Simulation summary

formula & symmetry & system & theory & remark & result \\
\hline
YH$_{2}$Br & P$\bar{3}$m1 & - & r2SCAN+rVV10 & - & ab-plane hole mass 0.19 mₑ \\
BaCoPtO4 & Pmmn & - & r2SCAN+U & - & atomic volume 15 A^3/atom \\
FrF$_{5}$ & C2/c & - & r2SCAN & - & electron DOS mass m$_{de}$ 4.7 mₑ; effective density of states at the conduction band edge at 300 K 2.6e+20 cm⁻³; splitting between the lowest and second-lowest conduction bands 0.47 eV; hole effective mass 2.1 mₑ; effective hole mass for density of states calculations 5.2 mₑ; effective DOS N$_{v}$ (T = 300 K) 3e+20 cm⁻³ \\
crystalline TaTiC2 on amorphous HfSiO4 with 7 O/nm² between them & - & - & r2SCAN with HSE06 band edges & a learned potential made the glass; doubtful & p-type Schottky barrier 4.598 eV \\
Ag$_{12}$W & Im$\bar{3}$ & - & PBEsol & - & atomic volume 17 A^3/atom \\
ZnCdSSe & Pm & (010) surface plane, 10.1 Å film & MACE-MPA-0 (machine-learned potential) & - & E$_{surf}$ 0.2 J/m^2 \\
ScTiBr$_{6}$ & R$\bar{3}$ & - & r2SCAN+SOC & - & highest spin magnetic moment among all atomic sites 0.920 Bohr magnetons; maximum magnitude of the site-projected orbital moment 0.099 Bohr magnetons \\
C$_{4}$H$_{7}$NO$_{4}$ & P2$_{1}$ & - & r2SCAN+rVV10 & - & energy separation ΔE to the next valence band 0.09 eV \\